First-principles data

Ba$_5$Se$_2$I$_6$ (C2/m); r2SCAN+rVV10; mean radius of the first coordination shell around the barium site 3.245 Å